| Compound | Symmetry | Theory | Result |
|---|---|---|---|
| Sc3Co2Al | P4/mmm | r2SCAN+SOC | orbital contribution to the Co magnetic moment with spins oriented along the c axis 0.042 μB; m_orb(Co) for M ∥ a 0.043 μB |
| Li4CrTaO6 | C2 | r2SCAN+SOC | μ_orb of Cr (spins ∥ b) -0.024 μB |